Computed values

Task: estimate the r²SCAN+rVV10 result for monoclinic HfO2 (10-1)/SiO2 (100) [P4_12_12].
Answer: minimum interfacial distance 1.63 angstrom and interface dipole potential -5.48 eV

Task: estimate the r2SCAN result for Bi4V2O11 (space group Cm).
Answer: shear modulus G 29.6 GPa, E-modulus 74.5 GPa, Poisson coefficient 0.26, calculated density 7.64 g cm⁻³, B 48.7 GPa and universal elastic anisotropy (AU) 1.3

Q: What does r2SCAN give for NiRh4Zn2Sn (space group P4/mmm)?
A: The nickel electric field gradient (Vzz) is 2.21 ×10²¹ V/m², the asymmetry parameter of the electric field gradient at Ni is 0.00, the magnitude of CQ(Ni) is 8.64 MHz, the max. NQR freq. (Ni) is 4.32 MHz, the rhodium electric field gradient (Vzz) is 0.54 ×10²¹ V/m² and the asymmetry parameter of the electric field gradient at Rh is 0.15.

Q: What does r2SCAN give for BaBe(PO4)F (space group Cc)?
A: The Frohlich constant for electrons is 3.63, the electron polaron stabilization energy is 169 meV, the e⁻ polaron eff. mass is 1.1 mₑ and the averaged LO-phonon energy ELO is 44 meV.

Task: estimate the r²SCAN with HSE06 band edges result for a lanthanum-on-calcium substitution in barytocalcite Ba0.5Ca0.5CO3 (remark: further charges may be stable).
Answer: unpaired-electron count n_unp at a net charge of +1 0.00, unpaired-electron count n_unp at a net charge of -1 0.00, unpaired-electron count n_unp at a net charge of -2 1 and unpaired-electron count n_unp at a net charge of -3 0.00

Task: estimate the r2SCAN result for hcp Eu (space group P63/mmc).
Answer: abs. cross section per particle volume (small sphere in water, 400–700 nm) 28 μm²/μm³ and abs. cross section per particle volume (small sphere in water, 700–1350 nm) 7.0 μm²/μm³

Q: What does r²SCAN+rVV10 give for In2GaTe4 (space group I-42m)?
A: The indium electric field gradient (Vzz) is 3.26 ×10²¹ V/m², the asymmetry parameter of the electric field gradient at In is 0.00, the magnitude of CQ(In) is 60.8 MHz, the max. NQR freq. (In) is 10.1 MHz, the gallium electric field gradient (Vzz) is 5.15 ×10²¹ V/m² and the asymmetry parameter of the electric field gradient at Ga is 0.00.

Q: What does r²SCAN+rVV10 give for hexagonal Ta5N6 (0001)/cubic AlSb (111)B (remark: this method failed a lab check: work of separation)?
A: The work of separation is 2.17 J m-2.

Task: estimate the PBEsol result for AuGaS2 (space group R-3m).
Answer: lowest q = 0 optical phonon frequency ν_opt (minus sign if imaginary) 66.53 cm-1, mean high-frequency relative permittivity 9.492 and isotropically averaged refractive index n(λ → ∞) 3.081

Q: What does r2SCAN give for LaZrPd4Al2 (space group P-6m2)?
A: The La 5d orbital occupancy per atom is 2.0, the EF-referenced center of mass of the occupied La 5d partial DOS is -2.42 eV, the La 4f orbital occupancy per atom is 0.2, the EF-referenced center of mass of the occupied La 4f partial DOS is -2.31 eV, the Zr 4d orbital occupancy per atom is 2.8 and the EF-referenced center of mass of the occupied Zr 4d partial DOS is -2.61 eV.

Task: estimate the r²SCAN with spin–orbit coupling result for Ta3Ga2 (space group P4/mbm) (remark: The undoped crystal's own electrons and holes change the coefficient by 10 μV/K or more up to 10²¹ per cm³ at 300 K, up to 10²¹ at 600 K and up to 10²¹ at 900 K, and the second set's often at heavier doping and lower temperature too. Those values hang on the overlap, and on giving electrons and holes the same relaxation time. HSE06 gives these bands no gap).
Answer: carrier concentration n = p in the undoped material at 300 K 6.4e+21 cm^-3, carrier concentration n = p in the undoped material at 600 K 6.4e+21 cm^-3 and carrier concentration n = p in the undoped material at 900 K 6.4e+21 cm^-3

Task: estimate the r²SCAN+rVV10 result for Sr6ZnBi2 (space group P-62m) (remark: metallic, and in good metals electrons carry most of the heat).
Answer: B/G ratio 1.64, P-wave velocity VP 3.13 km/s, shear sound velocity 1.81 km/s, average elastic wave velocity vm 2.01 km/s, θ_Debye 178 K and κ_min 0.33 W/(m K)

Task: estimate the r2SCAN result for NiAuGa (space group C2/m).
Answer: CIELAB lightness L* 81, redness (a*) 2, CIE b* 9 and chroma C* 9

Task: estimate the r2SCAN result for the (101) surface of Ti2Cu3 (space group I4/mmm) (ending in half a plane of Cu over Cu and Ti).
Answer: WF 4.27 eV

Task: estimate the r²SCAN+U result for Li4NiMn3(PO4)4 (space group Pm).
Answer: effective density of states at the valence band edge at 300 K 3.6e+20 cm^-3, energy separation to the next valence band of the same spin 0.05 eV and separation of the valence-band edges of the two spin channels 0.25 eV

Q: What does HSE06 with spin–orbit coupling give for beta-zirconium(II) iodide?
A: The conductivity-to-relaxation-time ratio (undoped, a direction, 600 K) is 0.043 ×10¹⁸ per Ω m s, the conductivity-to-relaxation-time ratio (undoped, a direction, 900 K) is 0.68 ×10¹⁸ per Ω m s, the intrinsic σ/τ along b at 600 K is 0.015 ×10¹⁸ per Ω m s, the intrinsic σ/τ along b at 900 K is 0.18 ×10¹⁸ per Ω m s, the σcc/τ at zero doping and T = 600 K is 0.011 ×10¹⁸ per Ω m s and the σcc/τ at zero doping and T = 900 K is 0.12 ×10¹⁸ per Ω m s.